Within r²SCAN, La₂In₃ (space group Fdd2, #43) is found to have a bare conduction-electron plasma energy Ep of 2.06 eV, a lowest principal unscreened plasma frequency of 1.54 eV, a lowest volume plasmon energy Ep of 11.57 eV, a −Re(ε)/Im(ε) at a wavelength of 633 nm of 0.10, a solar absorptance of an opaque sample of 44 % and a visible light transmittance of a 10 nm film of 25 %.